Mg4SSeTe2 [Amm2, orthorhombic] / PET-OMAD-S (machine-learned potential) / cell volume V: 911.7 Å³ / number of formula units Z: 4
BaCaBi [I4/mmm, tetragonal] / DFT-PBE / cell volume V: 478.9 Å³ / number of atoms in the cell: 12
CuGeAsS [R3m, rhombohedral] / PET-MAD-S 1.6 (machine-learned potential) / cell volume V (hexagonal axes): 242.8 Å³ / number of atoms in the cell: 12
BeZnSe2 [P-4m2, tetragonal] / DFT-PBEsol / cell volume V (4 atoms): 77.92 Å³
Sr2NiAs2 [C2/m] / DFT-r2SCAN / cell volume V: 489.0 Å³ / number of atoms in the cell: 20 / volume per atom: 24.45 Å³
LiO [P-62m, hexagonal] / PET-OMat-S (machine-learned potential) / cell volume V: 101.0 Å³ / number of atoms in the cell: 12
SnGe2N4 [Imma, orthorhombic] / DFT-PBEsol / cell volume V (28 atoms): 309.2 Å³
Fe3GaSi2 [P6/mmm, hexagonal] / BEEF-vdW / cell volume V: 81.85 Å³ / number of atoms in the cell: 6
Fr2KInBr6 [Fm-3m] / r2SCAN+rVV10 / cell volume V: 1508 Å³ / number of formula units Z: 4
TaNCl2 [Imm2, orthorhombic] / DFT-PBE / cell volume V: 198.7 Å³ / number of atoms in the cell: 8 / volume per atom: 24.84 Å³
Sr2PdAl3 [P-6m2, hexagonal] / DFT-HSE06 / cell volume V (6 atoms): 158.4 Å³ / volume per atom: 26.39 Å³
Ba3Eu3Ca2Mg4 [I4/mmm] / HISS (remark: not the ground state) / cell volume V (24 atoms): 1046 Å³ / volume per atom: 43.56 Å³
CSe2 [Pa-3, cubic] / SCAN+rVV10 / cell volume V: 351.2 Å³ / number of atoms in the cell: 12
CuSbS2 [C2/m] / DFT-PBE / cell volume V (Z = 2): 154.6 Å³
CuSnSb [P3m1, trigonal] / DFT-PBEsol / cell volume V: 66.40 Å³ / number of formula units Z: 1
BeCl2 [I-43d, cubic] / DFT-r2SCAN / cell volume V (Z = 48): 3457 Å³ / volume per atom: 24.01 Å³